Simulation summary

We ran PBEsol+DMFT on TaNb2SiGe5 (#5) (under biaxial strain of +1.2% in the (001) plane) and found that its Sommerfeld coefficient γ is 11.160 mJ/(mol K²).

We ran r2SCAN on ScNi2Si3 (I4/mmm) and found that its E above hull is 12 meV atom⁻¹, its cohesive energy Ec is 5.23 eV atom⁻¹, its density of states at the Fermi energy is 0.37 per eV per atom, its γ_band is 5.28 mJ/(mol K²) and its density is 4.86 g cm⁻³.